Simulation summary

Mg₂Sn₃O₈ in P6₃mc, #186; r2SCAN meta-GGA (remark: signs depend on the cell's orientation); ions' part of the Pockels coefficient (r33): 0.54 pm/V; ions' part of the Pockels coefficient (r13): -0.57 pm/V; ions' part of the Pockels coefficient (r51): -0.13 pm/V
MgZn₂Se₃ in Cc, #9; r2SCAN meta-GGA (remark: signs depend on the cell's orientation); ions' part of the Pockels coefficient (r33): 0.07 pm/V; ions' part of the Pockels coefficient (r62): 0.04 pm/V; ions' part of the Pockels coefficient (r11): -0.02 pm/V; ions' part of the Pockels coefficient (r21): -0.01 pm/V; ions' part of the Pockels coefficient (r42): -0.05 pm/V; ions' part of the Pockels coefficient (r23): -0.01 pm/V
MgGa₂TiO₆ in R3, #146; r2SCAN meta-GGA (remark: signs depend on the cell's orientation); ions' part of the Pockels coefficient (r33): -4.24 pm/V; ions' part of the Pockels coefficient (r11): -2.47 pm/V; ions' part of the Pockels coefficient (r13): -1.03 pm/V; ions' part of the Pockels coefficient (r22): 0.74 pm/V; ions' part of the Pockels coefficient (r51): -0.42 pm/V; ions' part of the Pockels coefficient (r41): -0.27 pm/V
Ag₂SO₄ in I-42m, #121; r2SCAN meta-GGA (remark: signs depend on the cell's orientation); ions' part of the Pockels coefficient (r63): -2.98 pm/V; ions' part of the Pockels coefficient (r41): -0.17 pm/V
CaAg2SnS4 in I-42m; r2SCAN and r2SCAN+rVV10 (remark: signs depend on the cell's orientation); ions' part of the Pockels coefficient (r41): 2.17 pm/V; ions' part of the Pockels coefficient (r63): 0.55 pm/V
21H-SiC; r2SCAN meta-GGA (remark: signs depend on the cell's orientation); ions' part of the Pockels coefficient (r33): 0.65 pm/V; ions' part of the Pockels coefficient (r13): -0.26 pm/V; ions' part of the Pockels coefficient (r51): -0.25 pm/V; ions' part of the Pockels coefficient (r22): 0.05 pm/V
LaNb₇O₁₉ in P321, #150; r2SCAN meta-GGA (remark: signs depend on the cell's orientation); ions' part of the Pockels coefficient (r11): -2.28 pm/V; ions' part of the Pockels coefficient (r41): -1.50 pm/V
MgGaAlTeSe3 in P1; r2SCAN and r2SCAN+rVV10 (remark: signs depend on the cell's orientation); ions' part of the Pockels coefficient (r41): 0.52 pm/V; ions' part of the Pockels coefficient (r52): 0.46 pm/V; ions' part of the Pockels coefficient (r63): -0.11 pm/V; ions' part of the Pockels coefficient (r11): 0.34 pm/V; ions' part of the Pockels coefficient (r53): 0.36 pm/V; ions' part of the Pockels coefficient (r23): 0.13 pm/V
KBPO₄F in Cc, #9; r2SCAN meta-GGA (remark: signs depend on the cell's orientation); ions' part of the Pockels coefficient (r53): 0.42 pm/V; ions' part of the Pockels coefficient (r31): 0.33 pm/V; ions' part of the Pockels coefficient (r21): -0.02 pm/V; ions' part of the Pockels coefficient (r62): 0.00 pm/V; ions' part of the Pockels coefficient (r42): 0.24 pm/V; ions' part of the Pockels coefficient (r11): -0.16 pm/V